Simulation summary

DFT-PBEsol predicts that Ti2Co3RhIn2 in Pn-3m has a cell volume (16 atoms) of 223.8 Å³ and a volume per atom of 13.99 Å³. r²SCAN+D4 gives MgZn3S3Te in Pmn21 a volume of the conventional unit cell of 354.8 Å³ and a number of atoms in the cell of 16. DFT-r2SCAN predicts that TaMn in R-3m has a unit-cell volume (hexagonal axes, 78 atoms) of 1179 Å³. PBE+D3(BJ) gives 3R-tantalum diselenide in No. 160 a unit cell volume (hexagonal axes, 9 atoms) of 191.1 Å³ and a volume per atom of 21.23 Å³.